{"formula": "Ga3AlP3N", "sg": "Pmm2", "xc": "BEEF-vdW", "unit-cell volume [Å³]": 144.7, "number of formula units Z": 1}
{"formula": "CoPtSi2Ge2", "sg": "R-3m", "xc": "DFT (PBEsol)", "unit-cell volume (hexagonal axes) [Å³]": 272.2, "number of formula units Z": 3}
{"formula": "Pb2GeSn", "sg": "#115", "xc": "DFT-LDA", "unit-cell volume [Å³]": 133.5, "number of formula units Z": 1}
{"formula": "ZrHf3C2", "sg": "#12", "xc": "r2SCAN meta-GGA", "unit-cell volume (24 atoms) [Å³]": 396.5}
{"formula": "SnRb2Cl4", "sg": "#12", "xc": "r²SCAN+rVV10", "unit-cell volume [Å³]": 429.1, "number of atoms in the cell": 14, "volume per atom [Å³]": 30.65}
{"formula": "MgTaPt2", "sg": "P4/mmm", "xc": "HSE06 hybrid DFT", "unit-cell volume [Å³]": 62.99, "number of atoms in the cell": 4}
{"formula": "Ag2NaIrH6", "sg": "Fm-3m", "xc": "r2SCAN meta-GGA", "unit-cell volume (Z = 4) [Å³]": 396.1}
{"formula": "In8AuCuMn2", "sg": "#89", "xc": "PET-OMat-S (machine-learned potential)", "remark": "not the ground state", "unit-cell volume (12 atoms) [Å³]": 249.0}
{"formula": "AlIn2P2As", "sg": "#8", "xc": "HSE06 hybrid DFT", "unit-cell volume [Å³]": 294.6, "number of atoms in the cell": 12, "volume per atom [Å³]": 24.55}
{"formula": "SnCuO2", "sg": "#129", "xc": "DFT (PBE)", "unit-cell volume [Å³]": 136.5, "number of atoms in the cell": 8}
{"formula": "SnSiO3", "sg": "#63", "xc": "r²SCAN+D3(BJ)", "unit-cell volume [Å³]": 230.2, "number of atoms in the cell": 20}
{"formula": "LuTeCl", "sg": "#59", "xc": "r²SCAN+rVV10", "unit-cell volume [Å³]": 187.0, "number of atoms in the cell": 6, "volume per atom [Å³]": 31.16}
{"formula": "UBaRa2O6", "sg": "#225", "xc": "r2SCAN meta-GGA", "unit-cell volume [Å³]": 782.4, "number of atoms in the cell": 40}
{"formula": "K2MgGeS4", "sg": "I-42m", "xc": "TM", "unit-cell volume [Å³]": 366.5, "number of formula units Z": 2}
{"formula": "AlPt6La2Si", "sg": "#59", "xc": "r2SCAN meta-GGA", "unit-cell volume (20 atoms) [Å³]": 397.8}
{"formula": "CuCo2Nb", "sg": "#225", "xc": "LAK", "remark": "doubtful: a missing or small moment may come from starting with too little spin, or none", "unit-cell volume (16 atoms) [Å³]": 204.3}
{"formula": "CdSn4SeTe4", "sg": "#160", "xc": "r2SCAN meta-GGA", "unit-cell volume (hexagonal axes, Z = 3) [Å³]": 923.8}
{"formula": "Ir2CoTa", "sg": "#119", "xc": "HSE06 hybrid DFT", "unit-cell volume [Å³]": 110.8, "number of atoms in the cell": 8}
{"formula": "RbKCs2As6", "sg": "#42", "xc": "DFT-LDA", "unit-cell volume (40 atoms) [Å³]": 1345}
{"formula": "AlHfAu2", "sg": "#225", "xc": "PET-MAD (a learned potential that was trained on r²SCAN), at its own relaxed structure and not DFT's", "unit-cell volume (16 atoms) [Å³]": 285.6}
{"formula": "BaInSb", "sg": "Pnma", "xc": "r²SCAN+rVV10", "unit-cell volume [Å³]": 433.7, "number of formula units Z": 4, "volume per atom [Å³]": 36.14}
{"formula": "KClO2 (potassium chlorite)", "sg": "#63", "xc": "r²SCAN+rVV10", "unit-cell volume [Å³]": 274.4, "number of atoms in the cell": 16}
{"formula": "HfMnLaO5", "sg": "#62", "xc": "r²SCAN+U", "unit-cell volume (Z = 4) [Å³]": 425.9, "volume per atom [Å³]": 13.31}
{"formula": "KLa2AlSe5", "sg": "I4/mcm", "xc": "r2SCAN meta-GGA", "unit-cell volume (36 atoms) [Å³]": 995.0, "volume per atom [Å³]": 27.64}